La$_{4}$SeSnTe$_{2}$ (P2/m) by r2SCAN+rVV10 -> imaginary part of the dielectric constant due to interband transitions at 3 eV 6.0, imaginary part of the dielectric constant due to interband transitions at 5 eV 8.6
huntite-type YGa3(BO3)4 (R32), electrons by HSE06+SOC -> S (300 K, doping 1e+18 cm⁻³) -423 μV K⁻¹, S (300 K, doping 1e+19 cm⁻³) -234 μV K⁻¹, S (300 K, doping 1e+20 cm⁻³) -107 μV K⁻¹, S (300 K, doping 1e+21 cm⁻³) -48 μV K⁻¹
monoclinic Cu$_{2}$S$_{3}$Si by r²SCAN -> k²_max (thickness-shear mode) 0.1 %, largest effective transverse piezoelectric coefficient of a clamped film 0.14 C m⁻², (e$_{31}$,f²/ε)_max 0.2 GPa
Ba$_{3}$SiO$_{5}$ (001) covered by Al (111), lattice match 3 by r2SCAN+rVV10 -> shortest nearest-neighbour distance across the interface 1.76 Å, interface dipole potential 4.21 eV
Li$_{2}$O$_{6}$TeZr (R3) by PBE0 -> calculated E$_{g}$^dir 6.10 eV, mass density 5.12 g cm⁻³, formation energy with respect to competing phases 0 meV/atom
diamond-cubic Ge (Fd-3m), B on Ge's site next to N on Ge's site by HSE06 -> net spin moment at charge 0 0 μB, net spin moment at charge -1 1 μB, net spin moment at charge -3 1 μB, net spin moment at charge -4 0 μB
AlS$_{2}$Sn (C2/c) by r2SCAN+rVV10 -> nearest-neighbour Al–S distance 2.22 Å, nearest-neighbour Sn–S distance 2.62 Å
L-FMg$_{2}$N, magnesium-site vacancy by r2SCAN with HSE06 band edges -> full width at half maximum of the emission band at 300 K for electron capture at charge -1 0.64 eV